Within r2SCAN, ScSbO4 (Cmmm, orthorhombic) is found to have an electric field gradient V_zz at Sc of 2.82 ×10²¹ V/m², a (V_xx − V_yy)/V_zz at the Sc site of 0.59, a magnitude of e²qQ/h at the Sc site of 15.0 MHz, a highest Sc NQR frequency of 3.10 MHz, an electric field gradient V_zz at Sb of 12.2 ×10²¹ V/m² and a (V_xx − V_yy)/V_zz at the Sb site of 0.93.